{"compound": "C1 Hf3 N5 Nb3", "space_group": "P2/m, #10", "method": "GGA-PBE", "unit cell volume (Z = 1) [Å³]": 137.8}
{"compound": "W", "space_group": "Im-3m", "method": "r2SCAN meta-GGA", "unit cell volume [Å³]": 31.94, "number of atoms in the cell": 2}
{"compound": "Al4 C1 S4", "space_group": "Cmc2_1, #36", "method": "GGA-PBEsol", "unit cell volume [Å³]": 706.0, "number of atoms in the cell": 36}
{"compound": "I1 S3", "space_group": "C2/m, #12", "method": "r²SCAN+D4", "unit cell volume (Z = 4) [Å³]": 518.7, "volume per atom [Å³]": 32.42}
{"compound": "Ag2 Ge1 Hg2 O5", "space_group": "P2_1, #4", "method": "r²SCAN+rVV10", "unit cell volume (Z = 2) [Å³]": 302.4}
{"compound": "K2CuPd3O6", "space_group": "R-3m", "method": "r2SCAN meta-GGA", "unit cell volume (hexagonal axes, 36 atoms) [Å³]": 575.3, "volume per atom [Å³]": 15.98}
{"compound": "Co1 Ni4", "space_group": "I4/m, #87", "method": "r2SCAN meta-GGA", "unit cell volume [Å³]": 105.4, "number of atoms in the cell": 10}
{"compound": "Ge1 Li1 P1", "space_group": "P3m1, #156", "method": "r2SCAN meta-GGA", "unit cell volume [Å³]": 56.90, "number of formula units Z": 1}
{"compound": "3R-niobium(IV) selenide", "method": "PBE+D3(BJ)", "unit cell volume (hexagonal axes) [Å³]": 187.7, "number of formula units Z": 3}
{"compound": "Ag1 Cu5 O2", "space_group": "Cm, #8", "method": "r2SCAN meta-GGA", "unit cell volume (16 atoms) [Å³]": 188.0}
{"compound": "Cu1 Lu2 Nb1 O6", "space_group": "Pnnm, #58", "method": "r2SCAN meta-GGA", "unit cell volume (Z = 2) [Å³]": 258.0}
{"compound": "Ni3 Pt1", "space_group": "C2/m, #12", "method": "MEAM (force field)", "unit cell volume [Å³]": 194.1, "number of formula units Z": 4, "volume per atom [Å³]": 12.13}
{"compound": "Mg1 Pb2 Se4 Sn1", "space_group": "P2/m, #10", "method": "HSE06 hybrid DFT", "unit cell volume (Z = 1) [Å³]": 213.0}
{"compound": "yttrium aluminium monoclinic (Y4Al2O9)", "space_group": "P2_1/c, #14", "method": "PBE0", "unit cell volume (Z = 4) [Å³]": 811.8, "volume per atom [Å³]": 13.53}
{"compound": "Cu1 Ru1", "space_group": "P-6m2, #187", "method": "GGA-PBE", "unit cell volume (Z = 1) [Å³]": 26.26}
{"compound": "Bi2 Cd1 Sn1", "space_group": "Fm-3m, #225", "method": "PET-MAD-S 1.6 (machine-learned potential)", "unit cell volume (Z = 4) [Å³]": 450.7, "volume per atom [Å³]": 28.17}